[r2SCAN+rVV10] β-FeSe (P4/nmm), neutral Se vacancy, Se-rich: formation energy E_f = 3.70 eV